At the r²SCAN+rVV10 level, Ba3In2O5Cl2 (I4/mmm) (partner: Ag(111)) shows a r2SCAN+rVV10 work of adhesion Wad with Ag(111) of 0.41 J m-2, a wetting ratio Wad/2γ with Ag(111) (r²SCAN+rVV10) of 0.18 and a γ_int with Ag(111) (r²SCAN+rVV10) of 1.03 J m-2.